{"compound": "Hg3Se2S", "space_group": "Cc", "method": "r2SCAN + spin-orbit coupling", "remark": "The undoped crystal's own electrons and holes change the coefficient by 10 μV/K or more up to 10¹⁹ per cm³ at 300 K, up to 10²⁰ at 600 K and up to 10²⁰ at 900 K, and the second set's often at heavier doping and lower temperature too. Those values, of which some even have their sign reversed, hang on the gap, and on giving electrons and holes the same relaxation time. r2SCAN can close a real gap. HSE06 gives these bands no gap", "thermoelectric power of the undoped crystal at room temperature [μV K⁻¹]": -54, "thermoelectric power of the undoped crystal at 600 K [μV K⁻¹]": -43, "thermoelectric power of the undoped crystal at 900 K [μV K⁻¹]": -34}
{"compound": "CuMo2SbO8", "space_group": "C2/c", "method": "HSE06 + spin-orbit coupling", "thermoelectric power of the undoped crystal at 900 K [μV K⁻¹]": -774}